Computed values

Within r²SCAN+D3(BJ)-ATM, Lu2BiTe (C2/m) is found to have a volume of 28 Å³ per atom.

Within HSE06+BSE, ScAlCO (P63mc) (+1.6% uniaxial strain along [1-100], other dimensions held) is found to have a binding energy of the lowest direct exciton of 0.311 eV and a refractive index at 589 nm with excitons of 3.027.

V₂Ga₃ (P4/m, no. 83) was studied in r2SCAN, where its volume equals 14 Å³ per atom.

Within r2SCAN, In-site Cd in LaAgInGa (F4̄3m, no. 216) (6.25% Cd) (remark: doubtful: the k-mesh, or the interpolation on it, may be too coarse) is found to have a mean distance from the doped site to its 8 nearest neighbours of 3.033 Å.

Hf₃O₃N₂ (Cmc2₁, no. 36) was studied in HSE06, where its theoretical least direct gap equals 4.68 eV, its theoretical band gap with spin-orbit coupling equals 4.56 eV and its theoretical least direct gap with spin-orbit coupling equals 4.64 eV.

Nd2Pd3Ge5 (Ibam) was studied in r2SCAN, where its reflectance (450 nm) equals 50 %, its reflectance (550 nm) equals 52 %, its reflectance (633 nm) equals 54 % and its reflectance (650 nm) equals 55 %.

Within r²SCAN+rVV10 shifted to the HSE06 gap, Cs₃Nb₂S₁₁ (P2₁/c, no. 14) is found to have a refractive index at 589 nm (at 36° from c) of 2.42, a refractive index at 589 nm (along b) of 2.49 and a refractive index at 589 nm (at 23° from a) of 2.56.

Mg₃Ag₂Ga₉ (Immm, no. 71) was studied in LDA (remark: doubtful: it includes the strain energy of another functional's geometry), where its formation energy equals -0.1 eV per atom.

LaRuGe (P4/nmm, no. 129) was studied in r2SCAN, where its rms displacement along one axis at 298 K (La) equals 0.092 Å, its rms displacement along one axis at 298 K (Ru) equals 0.084 Å and its rms displacement along one axis at 298 K (Ge) equals 0.088 Å.

Within r²SCAN+rVV10, CdBe₄Te₅ (I4̄m2, no. 119) (at 600 K) is found to have a frequency below which heat is carried (50%) of 67 cm-1 and a frequency below which heat is carried (90%) of 115 cm-1.

KNpTiO₅ (C2/c, no. 15) was studied in r2SCAN, where its electron density of states mass equals 3.6 m_e, its effective density of conduction states at 300 K equals 1.7e+20 per cm³, its distance to the next conduction band of its spin equals 0.13 eV, its distance to the conduction bottom of the other spin equals 0.68 eV, its hole mass equals 6.3 m_e and its hole density of states mass equals 5.3 m_e.

Within SevenNet-l3i5+D3(BJ) (machine-learned potential), BeZnS₂ (Pmn2₁, no. 31) is found to have a shear modulus (Hill average) of 39.65 GPa, a Young's modulus (Hill average) of 103.0 GPa, a highest zone-centre vibration of the computed cell of 576.4 cm⁻¹, a Poisson's ratio (Hill average) of 0.298, a longitudinal speed of sound in a polycrystal of 6.290 km/s and a transverse speed of sound in a polycrystal of 3.371 km/s.